Computed values

Task: estimate the Boltzmann equation in PET-MAD, on a structure that the potential relaxed and DFT didn't, with Cu's mass set to 23 result for copper aluminum oxide (CuAlO2) (R-3m) (temperature: 300, grain: 20, mass of: Cu, mass: 23.0).
Answer: average lattice thermal conductivity at room temperature from the Boltzmann transport equation (machine-learned potential, mass of one element changed) 64.10 W m⁻¹ K⁻¹, maximum directional κ_lat at room temperature from the phonon BTE with an ML potential and an artificial mass for one element 82.41 W m⁻¹ K⁻¹, lattice thermal conductivity along the least conductive direction at room temperature (BTE, machine-learned potential, atomic mass of one element changed) 54.94 W m⁻¹ K⁻¹, κ_L,max/κ_L,min at room temperature with the mass of one element altered (MLIP, BTE) 1.50, MLIP-BTE mean phonon thermal conductivity κ_ph at room temperature with no isotopic disorder and the atomic mass of one element replaced 64.85 W m⁻¹ K⁻¹ and mean relative phonon linewidth at room temperature (BTE, machine-learning potential, one element's mass changed) 0.88 %